formula; symmetry; case; theory; remark; directional harmonic mean hole mass ⟨1/mh*⟩⁻¹ [m0]
rhombohedral Br2ClK; R-3m; -; mTASK; doubtful; 2.690
Sr2PbS3; P-3m1; -; WC; -; 0.438
rhombohedral Br6CaNa2Pb; R3; -; r²SCAN; doubtful; 2.312
In6TeS2Se3; Cm; sheet, 2 layers; LDA; -; 3.662